Simulation summary

Crystal	Space group	Theory	Remark	Result
monoclinic BiS2	#14	r²SCAN+rVV10	-	unit cell volume (Z = 4) 283.3 Å³
cubic Pb2SiGeO6	#225	CAM-B3LYP	-	volume of the unit cell 430.1 Å³; number of atoms in the cell 40
orthorhombic Pd4Ni2Y	#65	DFT-PBEsol	-	cell volume V 410.2 Å³; number of atoms in the cell 28
tetragonal Co2CaSi2	#139	HSEsol	-	unit cell volume (10 atoms) 142.9 Å³
tetragonal TiZr2HfN4	#123	DFT-r2SCAN	-	volume of the conventional unit cell 91.19 Å³; number of formula units Z 1
monoclinic TiRbSe2	#15	SevenNet-0 (machine-learned potential)	-	cell volume (Z = 4) 546.3 Å³; volume per atom 34.14 Å³
trigonal Sn2LiTe3	#164	r²SCAN+rVV10	-	unit cell volume 172.1 Å³; number of atoms in the cell 6
TiO2(B)	-	PET-OMAD-S (machine-learned potential)	-	unit cell volume 283.1 Å³; number of atoms in the cell 24
monoclinic Sn2Ge3C3	#6	DFT (LDA)	doubtful: it relaxed to a cell whose proportions differ from the given one's by over 8%	cell volume V 127.8 Å³; number of atoms in the cell 8; volume per atom 15.98 Å³
trigonal MgGeN2	#156	PET-OMAD-S (machine-learned potential)	-	unit cell volume (4 atoms) 47.94 Å³
NaBiHf2O6	R3	DFT-PBEsol	-	volume of the unit cell (hexagonal axes, 30 atoms) 399.0 Å³
monoclinic ZrGeSiO6	#3	rigid-ion Morse (force field)	-	volume of the conventional unit cell (9 atoms) 170.7 Å³
triclinic SrH2BrF8	#2	DFT-r2SCAN	-	unit cell volume 161.3 Å³; number of formula units Z 1; volume per atom 13.44 Å³
trigonal PtTe2	#164	DFT-r2SCAN	-	cell volume V (Z = 1) 78.22 Å³
orthorhombic Ga4Ru3Ni	#47	DFT-r2SCAN	-	unit cell volume (8 atoms) 105.2 Å³; volume per atom 13.15 Å³
Co2CuAl4	R-3m	DFT-r2SCAN	-	unit cell volume (hexagonal axes, Z = 3) 271.3 Å³; volume per atom 12.92 Å³
GeSiO4	C2	MACE-MPA-0 (machine-learned potential)	-	unit-cell volume 395.9 Å³; number of atoms in the cell 24
cubic PtNi	#221	MACE-MPA-0 (machine-learned potential)	-	unit cell volume 27.06 Å³; number of formula units Z 1
rhombohedral V2HfC2	#166	DFT-r2SCAN	-	unit-cell volume (hexagonal axes, 15 atoms) 173.7 Å³; volume per atom 11.58 Å³
3C-SiC	-	DFT-PBE	-	unit cell volume (8 atoms) 84.01 Å³; volume per atom 10.50 Å³
La2TiVO6	P21/c	DFT-r2SCAN	-	unit cell volume 245.6 Å³; number of atoms in the cell 20
rhombohedral Ga2In2PAs3	#160	DFT (LDA)	-	unit cell volume (hexagonal axes) 581.8 Å³; number of formula units Z 3; volume per atom 24.24 Å³
monoclinic WCO	#12	DFT-PBE	-	unit-cell volume 115.5 Å³; number of formula units Z 4
CdHgZn8Se6Te4	C2	DFT-HSE06	-	cell volume (40 atoms) 1061 Å³